Calculated properties

BCuSSe (#24), (011) face, Cu-terminated, with Se beneath, from the bulk band edges by DFT-HSE06 -> E_vac − E_VBM 5.4 eV
BaO₆Ru₂ (#162), (101̄1) face by DFT-r2SCAN -> E_vac − E_VBM 5.4 eV
tetragonal spinel LiZnNbO4 (P4322), (110) surface, ending in half a plane of Zn over Li2O2, from the bulk band edges by DFT-HSE06 -> E_vac − E_VBM 7.5 eV
2H-NbS2 (P63/mmc), (0001) surface by r2SCAN+rVV10 -> E_vac − E_VBM 6.3 eV
zinc-blende AlP (#216), (100) face, terminated by half a layer of Al, with P beneath, from the bulk band edges by DFT-HSE06 -> E_vac − E_VBM 6.0 eV
Cl₆Hg₃S₂Zr (#14), (001) face, Hg-terminated, with SCl beneath, from the bulk band edges by DFT-HSE06 -> E_vac − E_VBM 7.7 eV
tetragonal O₃SrZr (#140), (101) face, terminated by half a layer of SrO, with O beneath, from the bulk band edges by DFT-r2SCAN -> E_vac − E_VBM 6.6 eV
F₆TiV (#225), (110) face, terminated by 2 F, with TiVF₂ beneath, from the bulk band edges by DFT-HSE06 -> E_vac − E_VBM 5.9 eV
Co₂Ge₃O₈ (#12), (100) face, 14.3 Å thick film by r2SCAN+rVV10 -> E_vac − E_VBM 5.0 eV
double perovskite GdO₆SbSr₂, (001) face, O-terminated, with 2 Sr beneath, from the bulk band edges by DFT-r2SCAN -> E_vac − E_VBM 4.5 eV
GaNi₂SbTi₂ (#122), (112) face, Ti-terminated, with Ti and 2 Ni beneath, from the bulk band edges by DFT-HSE06 -> E_vac − E_VBM 4.0 eV
BaN₂Zr (#129), (001) face by DFT-r2SCAN -> E_vac − E_VBM 2.2 eV